[r2SCAN+U] tetragonal Cr1 Lu1 O4 in I4₁22: total spin moment per formula unit = 1.00 μB
[PBE+U] monoclinic Lu2 Mn3 O14 Sb3 in C2/m: magnetic moment = 13.99 μB/formula unit
[HSE06] monoclinic Mg1 Ni1 O10 Ti3 Zr1 in P2/m: total magnetic moment = 0.00 μB/formula unit
[r2SCAN] tetragonal Re3 Si5 U2 in P4/mnc: total magnetic moment = 0.00 μB/formula unit
[r2SCAN+rVV10] ZnSb2 in Pna21: net moment per formula unit = 0.00 μB
[PBE] hexagonal Fe3 Ru1 Sc2 in P6₃/mmc: magnetic moment per formula unit = 4.30 μB
[r2SCAN] Sr2Pd2Sb in C2/c: total spin moment = 0.00 μB per formula unit
[r2SCAN+D4] SbSBr in Pnma: net magnetic moment = 0.00 μB/formula unit